Computed values

Formula & Space group & Functional & Net moment [μB per formula unit] \\
\hline
Fe2 Th1 & Fd$\bar{3}$m & DFT (PBEsol) & 2.89 \\
MnFeCo2 & Imm2 & DFT (PBEsol) & 8.62 \\
Sr2Mg3ZnP4 & Pm & LAK & 0.00 \\
MgGa2Te4 & I-4 & DFT (r2SCAN) & 0.00 \\